Computed values

Q: What does r2SCAN with HSE06 band edges give for Ti in an interstitial position (Tiᵢ) in zinc-blende CdS (in the growth that favours it most) (remark: further charges may be stable)?
A: The formation energy with Fermi level in mid gap is 1.45 eV.

Task: estimate the r2SCAN meta-GGA result for ordered Ta₀.₈Nb₀.₂Rh in P4/mmm.
Answer: plasma frequency 6.91 eV, rms Fermi velocity 6.32 ×10⁵ m/s, resistivity times mean free path 6.82 ×10⁻¹⁶ Ω m², lowest plasma frequency 6.62 eV, highest plasma frequency 7.06 eV and resistivity times mean free path along best axis 6.28 ×10⁻¹⁶ Ω m²

Q: What does r2SCAN meta-GGA give for interstitial Mg in ScTaN2 in P63/mmc?
A: The binding energy of one added Mg atom is -11.01 eV, the voltage for one added Mg atom is -5.50 V, the volume that one added Mg atom takes up is 15.9 Å³ and the change of the cell's net moment with one Mg atom added is 0.88 μB.

Q: What does HSE06 + SOC give for S₃SnSr in Pnma?
A: The undoped Seebeck coefficient (a, 900 K) is 532 μV/K, the undoped Seebeck coefficient (b, 900 K) is -414 μV/K and the undoped Seebeck coefficient (c, 900 K) is -923 μV/K.

Task: estimate the HSE06 hybrid DFT result for MnPdRh2S8 in P2/m.
Answer: calculated band gap 0.00 eV

Q: What does BEEF-vdW give for ordered Hg₀.₄Zn₀.₆Se₀.₈Te₀.₂ in R3m (at 8 GPa)?
A: The volume is 24.8 Å³/atom.

Q: What does r2SCAN meta-GGA give for BiCdO₆PZn in Pnma?
A: The volume is 13.2 Å³/atom.

Q: What does r2SCAN meta-GGA give for Al₄Sr₃ in Immm (remark: metallic, and in good metals electrons carry most of the heat)?
A: The bulk over shear modulus is 1.52, the longitudinal sound speed is 4.79 km/s, the transverse sound speed is 2.83 km/s, the mean sound speed is 3.14 km/s, the Debye temperature is 296 K and the minimum lattice thermal conductivity is 0.58 W/(m K).

Q: What does r2SCAN meta-GGA give for Ga₂MnO₂Ru₃Zr₆ in Imm2?
A: The net moment is 0.00 μB/atom.

Q: What does r2SCAN+rVV10 give for Sr2IrGa in R3m?
A: The mean Bader charge (Sr) is 0.96 e, the mean Bader charge (Ir) is -1.87 e and the mean Bader charge (Ga) is -0.05 e.

Task: estimate the HSE06 + SOC result for hole transport in hexagonal CW.
Answer: Seebeck coefficient at 600 K (doping 1e+18 per cm³) 7 μV/K, Seebeck coefficient at 600 K (doping 1e+19 per cm³) 7 μV/K, Seebeck coefficient at 600 K (doping 1e+20 per cm³) 8 μV/K and Seebeck coefficient at 600 K (doping 1e+21 per cm³) 20 μV/K

Task: estimate the r2SCAN meta-GGA result for Al₂Pd₈Zr in C2/m.
Answer: quadrupole coupling size (Al) 4.00 MHz and highest NQR line (Al) 1.07 MHz